Computed values

At the HSE06 level, electrons in the conduction band of Y4Si2O7S3 (I4_1/amd) shows a thermoelectric power at 600 K and a carrier density of 1e+18 cm⁻³ of -612 uV/K, a thermoelectric power at 600 K and a carrier density of 1e+19 cm⁻³ of -414 uV/K, a thermoelectric power at 600 K and a carrier density of 1e+20 cm⁻³ of -218 uV/K and a thermoelectric power at 600 K and a carrier density of 1e+21 cm⁻³ of -26 uV/K.

At the HSE06 + spin-orbit coupling level, electrons in the conduction band of ZrGeTe4 (Cmc2_1) shows a thermoelectric power at 600 K and a carrier density of 1e+18 cm⁻³ of -553 uV/K, a thermoelectric power at 600 K and a carrier density of 1e+19 cm⁻³ of -368 uV/K, a thermoelectric power at 600 K and a carrier density of 1e+20 cm⁻³ of -190 uV/K and a thermoelectric power at 600 K and a carrier density of 1e+21 cm⁻³ of -57 uV/K.

According to r2SCAN + spin-orbit coupling, electrons in the conduction band of bodieite (Bi2(SO4)(TeO3)2) has a thermoelectric power at 600 K and a carrier density of 1e+18 cm⁻³ of -742 uV/K, a thermoelectric power at 600 K and a carrier density of 1e+19 cm⁻³ of -544 uV/K, a thermoelectric power at 600 K and a carrier density of 1e+20 cm⁻³ of -346 uV/K and a thermoelectric power at 600 K and a carrier density of 1e+21 cm⁻³ of -150 uV/K.

At the HSE06 + spin-orbit coupling level, mobile holes (h⁺) in K2Sn2S5 (C2/c) shows a thermoelectric power at 600 K and a carrier density of 1e+18 cm⁻³ of 690 uV/K, a thermoelectric power at 600 K and a carrier density of 1e+19 cm⁻³ of 492 uV/K, a thermoelectric power at 600 K and a carrier density of 1e+20 cm⁻³ of 297 uV/K and a thermoelectric power at 600 K and a carrier density of 1e+21 cm⁻³ of 125 uV/K.